tantalum nitride (TaN) (space group No. 186) by DFT-r2SCAN → cell volume 52.00 Å³, number of atoms in the cell 4
bromotrifluoromethane (CBrF$_3$) (space group No. 36) by optB88-vdW → cell volume (20 atoms) 322.9 Å³
BaAuInGe$_2$ (space group No. 107) by DFT-r2SCAN → cell volume 246.6 Å³, number of atoms in the cell 10
Co$_3$NiSi$_8$ (space group No. 65) by DFT-PBE → cell volume (Z = 2) 309.4 Å³, volume per atom 12.89 Å³
Sc2Rh4PbAl (space group P4/mmm) by vdW-DF3-opt1 → cell volume 126.4 Å³, number of atoms in the cell 8, volume per atom 15.80 Å³
LaNi$_5$Sb$_3$ (space group No. 62) by DFT-r2SCAN → cell volume 610.2 Å³, number of atoms in the cell 36
Ta$_7$Co$_3$ (space group No. 191) by DFT-r2SCAN → cell volume 156.8 Å³, number of formula units Z 1
FrNiAsO$_4$ (space group No. 148) by r²SCAN+U → cell volume (hexagonal axes) 720.7 Å³, number of atoms in the cell 42